Computed values

Q: What does PET-OMat-S (machine-learned potential) give for Ga₂GeLi₂Si [P4̄m2, #115]?
A: The conventional cell volume is 104.6 Å³ and the number of formula units Z is 1.

Task: estimate the r2SCAN result for Cd₃HgSSe₂Te [Cm, #8].
Answer: conventional cell volume 472.6 Å³ and number of formula units Z 2

Task: estimate the r2SCAN result for In₂Mg₇ [P3̄1m, #162].
Answer: conventional cell volume 204.6 Å³ and number of atoms in the cell 9

Task: estimate the PET-OMAD-S (machine-learned potential) result for GaSr [C2/m, #12].
Answer: conventional cell volume 269.6 Å³ and number of formula units Z 4

Q: What does PET-OMat-S (machine-learned potential) give for AlCoIrNi [Pmmm, #47]?
A: The conventional cell volume (4 atoms) is 49.54 Å³.

Task: estimate the PBE+D3(BJ) result for Al₂As₂GaInSb₂ [Fmm2, #42].
Answer: conventional cell volume 874.5 Å³, number of atoms in the cell 32 and volume per atom 27.33 Å³

Q: What does PBEsol give for Cd₂HgSSeTe [C2, #5] (remark: doubtful: it relaxed to a cell whose proportions differ from the given one's by over 8%)?
A: The conventional cell volume (Z = 4) is 694.1 Å³ and the volume per atom is 28.92 Å³.

Q: What does HSE06 give for CsSbH [C2/m]?
A: The conventional cell volume (12 atoms) is 432.1 Å³ and the volume per atom is 36.00 Å³.

Task: estimate the r2SCAN result for LaPt4Pd [F-43m].
Answer: conventional cell volume (24 atoms) 437.7 Å³

Q: What does PBEsol give for Si3Ge [Cc]?
A: The conventional cell volume (16 atoms) is 299.3 Å³.

Q: What does r2SCAN+U+rVV10 give for Ba₂CrO₆W [I4/mmm, #139]?
A: The conventional cell volume is 272.2 Å³ and the number of atoms in the cell is 20.

Q: What does r2SCAN+rVV10 give for Al₁₄Ca₁₂O₃₃ [I4̄, #82]?
A: The conventional cell volume (118 atoms) is 1703 Å³ and the volume per atom is 14.43 Å³.

Task: estimate the r2SCAN result for Ca2Mn2PdAs3 [P63/mmc].
Answer: conventional cell volume (Z = 2) 344.5 Å³

Task: estimate the r2SCAN result for NaLi2YCl6 [R3].
Answer: conventional cell volume (hexagonal axes) 691.2 Å³ and number of formula units Z 3

Q: What does r2SCAN give for CdCu₂GeSe₃Te [Cm, #8]?
A: The conventional cell volume is 390.7 Å³, the number of formula units Z is 2 and the volume per atom is 24.42 Å³.

Task: estimate the PET-MAD-S 1.6 (machine-learned potential) result for Al₃GaN₃P [Cm, #8].
Answer: conventional cell volume 203.9 Å³ and number of formula units Z 2

Task: estimate the PBE result for Au₄BaSb₂ [R3̄m, #166].
Answer: conventional cell volume (hexagonal axes, 21 atoms) 533.7 Å³

Q: What does PBE give for C₂NbSi [P4̄m2, #115]?
A: The conventional cell volume (4 atoms) is 49.99 Å³.

Q: What does PBE give for Cs₂Li₂Te₄Zr [P4₂/mcm, #132]?
A: The conventional cell volume (18 atoms) is 709.6 Å³.

Q: What does LDA give for Ge₂SiSn [Cm, #8]?
A: The conventional cell volume is 575.9 Å³ and the number of formula units Z is 6.

Task: estimate the r2SCAN+rVV10 result for S₂Sb₂Te [R3m, #160].
Answer: conventional cell volume (hexagonal axes, Z = 3) 402.9 Å³ and volume per atom 26.86 Å³

Task: estimate the r2SCAN result for BiO₆Y₃ [R3̄, #148].
Answer: conventional cell volume (hexagonal axes) 933.0 Å³, number of atoms in the cell 60 and volume per atom 15.55 Å³

Task: estimate the PET-OMAD-S (machine-learned potential) result for Sc2HfGaC [P4/mmm].
Answer: conventional cell volume (Z = 1) 85.88 Å³

Q: What does r2SCAN+rVV10 give for GaAl4Sb5 [Cmc21]?
A: The conventional cell volume (40 atoms) is 1161 Å³.